We ran r2SCAN+SOC on BiGaRh2S6 in P21/m, No. 11 and found that its valence spin splitting is 0.00 meV, its valence spin splitting coefficient α is 0.00 eV Å, its conduction spin splitting is 0.00 meV and its conduction spin splitting coefficient α is 0.00 eV Å. When Fe5C2 in C2/c is calculated with r²SCAN, the states at the Fermi level is 0.46 per eV per atom. We ran r²SCAN on Co6Si2B in P-62m and found that its bulk modulus is 230 GPa. We ran PBEsol on AgY2ScC in P4/mmm, No. 123 and found that its volume is 21.0 Å³/atom.